Crystal; Space group; Functional; Remark; Result
herbertsmithite (Cu3Zn(OH)6Cl2); -; r2SCAN+rVV10; the magnetic order is undecided; "largest atom-resolved magnetic moment 0.68 μB; μ_0M_s 0.00 T; ferromagnetic stabilization energy relative to the lowest competing magnetic order -26 meV per magnetic atom"
BaIr; P4/mmm, tetragonal; DFT (r2SCAN); the magnetic order is undecided; "largest atom-resolved magnetic moment 0.59 μB; μ_0M_s 0.12 T; magnitude of the spin polarization at the Fermi level 66 %; ferromagnetic stabilization energy relative to the lowest competing magnetic order 2.5 meV per magnetic atom"